Simulation summary

| formula | symmetry | method | result |
|---|---|---|---|
| rhombohedral GdH2Br | R-3m | r²SCAN+rVV10 | stiffness coefficient c11 133 GPa; stiffness coefficient c12 32.3 GPa; stiffness coefficient c13 8.7 GPa; stiffness coefficient c33 43.9 GPa; stiffness coefficient c44 10.1 GPa; stiffness coefficient c14 -2.9 GPa |
| monoclinic Y4Fe4Al | C2/m | r2SCAN | stiffness coefficient c46 -5.8 GPa |
| hexagonal Ti6ZnBi2 | P-62m | r2SCAN | stiffness coefficient c11 181 GPa; stiffness coefficient c12 81.8 GPa; stiffness coefficient c13 71.1 GPa; stiffness coefficient c33 138 GPa; stiffness coefficient c44 62.3 GPa |
| monoclinic SrFeBP2O8(OH)2 | C2/c | r²SCAN+U | stiffness coefficient c11 188 GPa; stiffness coefficient c12 51.0 GPa; stiffness coefficient c13 45.8 GPa; stiffness coefficient c22 131 GPa; stiffness coefficient c23 49.6 GPa; stiffness coefficient c33 184 GPa |
| Ti4Pd3Cu4 | Immm | r2SCAN | stiffness coefficient c44 90.1 GPa; stiffness coefficient c55 50.8 GPa; stiffness coefficient c66 99.5 GPa |
| triclinic C22H32N2O5 | P1 | r²SCAN+rVV10 | stiffness coefficient c44 3.8 GPa; stiffness coefficient c55 3.6 GPa; stiffness coefficient c66 1.8 GPa; stiffness coefficient c14 0.3 GPa; stiffness coefficient c15 -1.7 GPa; stiffness coefficient c16 -0.7 GPa |
| In3PS3 | Pmn21 | r²SCAN+rVV10 and r²SCAN | stiffness coefficient c11 83.6 GPa; stiffness coefficient c12 8.5 GPa; stiffness coefficient c13 23.2 GPa; stiffness coefficient c22 63.7 GPa; stiffness coefficient c23 23.7 GPa; stiffness coefficient c33 40.9 GPa |
| monoclinic Sr2Te3O8 | C2/c | r2SCAN | stiffness coefficient c46 0.6 GPa |
| Sr3La4O9 | Cc | r2SCAN | stiffness coefficient c46 -0.4 GPa |
| cubic ScCoPdGa | F-43m | r2SCAN | stiffness coefficient c11 189 GPa; stiffness coefficient c12 106 GPa; stiffness coefficient c44 78.2 GPa |
| monoclinic CrMnB | C2/m | r2SCAN | stiffness coefficient c44 210 GPa; stiffness coefficient c55 174 GPa; stiffness coefficient c66 176 GPa; stiffness coefficient c15 5.4 GPa; stiffness coefficient c25 -19.0 GPa; stiffness coefficient c35 -3.3 GPa |
| triclinic ordered Ta0.25Nb0.75Mn2 | P1 | r2SCAN | stiffness coefficient c24 0.7 GPa; stiffness coefficient c25 -0.5 GPa; stiffness coefficient c26 -2.2 GPa; stiffness coefficient c34 0.4 GPa; stiffness coefficient c35 0.4 GPa; stiffness coefficient c36 -0.5 GPa |
| monoclinic cobalt dioxide (CoO2) | C2/m | r²SCAN+U+rVV10 | stiffness coefficient c46 -5.7 GPa |
| monoclinic La2Ir2Ga3 | C2/m | r2SCAN | stiffness coefficient c11 126 GPa; stiffness coefficient c12 98.5 GPa; stiffness coefficient c13 75.1 GPa; stiffness coefficient c22 181 GPa; stiffness coefficient c23 93.1 GPa; stiffness coefficient c33 158 GPa |
| LaIrGa2 | P21/m | r2SCAN | stiffness coefficient c11 181 GPa; stiffness coefficient c12 108 GPa; stiffness coefficient c13 73.9 GPa; stiffness coefficient c22 104 GPa; stiffness coefficient c23 61.3 GPa; stiffness coefficient c33 94.0 GPa |
| triclinic Ag2Sb2S5 | P-1 | r2SCAN | stiffness coefficient c45 3.8 GPa; stiffness coefficient c46 -7.3 GPa; stiffness coefficient c56 -0.9 GPa |